Calculated properties

2H-WSe2 (space group P63/mmc), As in an interstitial position
functional: HSE
Franck-Condon shift dFC for capture of an electron by a center of charge 0: 0.03 eV
luminescence peak if a centre of charge 0 captures an electron radiatively: 0.99 eV
emission FWHM at 300 K for electron capture in charge state 0: 0.09 eV

YAlTeO6 (space group P-31c), Sb-for-Te substitution
functional: r2SCAN with HSE06 band edges
remark: further charges may be stable
number of unpaired electrons per defect of charge 0: 1
number of unpaired electrons per defect of charge -1: 0.00

body-centered cubic V(110) surface, terminated by V over V
functional: r²SCAN
perpendicular relaxation of the outermost vanadium atoms away from the slab's central plane: -0.13 Å

C12H12BF2N3O (space group P-1)
functional: r2SCAN+rVV10
⟨V_Bader⟩(C): 9.2 Å^3
⟨V_Bader⟩(H): 6.3 Å^3
⟨V_Bader⟩(B): 1.1 Å^3
⟨V_Bader⟩(O): 15.1 Å^3
⟨V_Bader⟩(N): 14.2 Å^3
⟨V_Bader⟩(F): 15.0 Å^3

C16H14N2O5 (space group P-1)
functional: r2SCAN+rVV10 shifted to the HSE06 gap
calculated offset of the absorption onset above the band gap: 0.04 eV
direct optical absorption onset E_onset at 10 μm⁻¹: 1.91 eV
η_max of an ideal 0.5 μm thick solar cell (direct transitions only): 25.9 %

V2RuIr (space group Amm2)
functional: r²SCAN
ρλ product along the least favorable axis: 21.5 ×10⁻¹⁶ Ω m²

Mn3Pd3Au2 (space group Pmmm)
functional: r²SCAN
net magnetic moment μ: 0.62 Bohr magnetons per atom

LaNb2Os2 (space group I4/mmm)
functional: r²SCAN
reflectance at 450 nm: 44 %
reflectance at 550 nm: 53 %
reflectance at 633 nm: 50 %
reflectance at 650 nm: 50 %